| formula | symmetry | system | functional | heat of solution of O on N's site [eV] | heat of solution of O on N's site at saturation [eV] | change of volume by one atom of O on N's site [Å³] |
|---|---|---|---|---|---|---|
| CeSmN2 | R-3m | isolated O solute atom | r²SCAN | -6.55 | 0.04 | 0.1 |